First-principles data

## K3Dy2BiTe6 in C2/m
HSE06 results
remark: 4f levels left out
calculated band gap: 2.67 eV

## Ni2SiO5 in P-1
r2SCAN+U results
calculated band gap: 0.40 eV

## Sc2Pd2CuAu in Amm2
r2SCAN+SOC results
volume: 16.7 Å³/atom

## ZrSeTe in P3m1, +2.4% biaxial strain in the (0001) plane
optB88-vdW results
density of states within about 0.2 eV of the Fermi level: 0.190 states/eV per atom